{"compound": "NbZrO₄", "space_group": "No. 11", "method": "PBEsol", "volume of the conventional unit cell [Å³]": 128.6, "number of atoms in the cell": 12}
{"compound": "HgNpVI6", "space_group": "P312", "method": "r2SCAN+U+rVV10", "unit-cell volume [Å³]": 399.0, "number of formula units Z": 1}
{"compound": "Ti₈C₂N", "space_group": "No. 12", "method": "r2SCAN", "unit-cell volume (Z = 2) [Å³]": 305.1, "volume per atom [Å³]": 13.87}
{"compound": "RuZnY₂O₆", "space_group": "No. 14", "method": "r2SCAN", "unit cell volume [Å³]": 503.2, "number of formula units Z": 4, "volume per atom [Å³]": 12.58}
{"compound": "AgTeS", "space_group": "No. 198", "method": "r2SCAN", "unit cell volume (Z = 4) [Å³]": 289.8}
{"compound": "MnP-type iridium monosilicide", "space_group": "No. 62", "method": "SevenNet-l3i5 (machine-learned potential)", "cell volume V (Z = 4) [Å³]": 114.6, "volume per atom [Å³]": 14.32}
{"compound": "ZrSi₂C₃", "space_group": "No. 44", "method": "PET-OMat-S (machine-learned potential)", "conventional cell volume (Z = 2) [Å³]": 147.4}
{"compound": "Th2Mo2C3", "space_group": "C2/m", "method": "r2SCAN", "cell volume [Å³]": 223.4, "number of formula units Z": 2, "volume per atom [Å³]": 15.96}
{"compound": "Al₃Co₅Zr₃", "space_group": "No. 156", "method": "PBE", "unit cell volume [Å³]": 162.8, "number of formula units Z": 1}
{"compound": "Rb3KIn4Sb4H4", "space_group": "R3m", "method": "r2SCAN", "cell volume V (hexagonal axes) [Å³]": 1462, "number of formula units Z": 3, "volume per atom [Å³]": 30.45}
{"compound": "AlWNbTi", "space_group": "No. 35", "method": "PET-OMAD-S (machine-learned potential)", "conventional cell volume (Z = 2) [Å³]": 129.3, "volume per atom [Å³]": 16.17}
{"compound": "Zr₂NiTe₄", "space_group": "No. 6", "method": "r2SCAN", "cell volume V (28 atoms) [Å³]": 825.7}
{"compound": "In₂Ir", "space_group": "No. 225", "method": "PBEsol", "volume of the unit cell [Å³]": 252.9, "number of formula units Z": 4}
{"compound": "AgBF₅", "space_group": "No. 85", "method": "r2SCANh", "cell volume (Z = 2) [Å³]": 176.7, "volume per atom [Å³]": 12.62}
{"compound": "(H₃O)I·H₂O", "space_group": "No. 1", "method": "optB86b-vdW", "unit cell volume (Z = 1) [Å³]": 115.0}
{"compound": "PdPt₃Hf₄", "space_group": "No. 6", "method": "PBEsol", "cell volume V [Å³]": 146.1, "number of formula units Z": 1}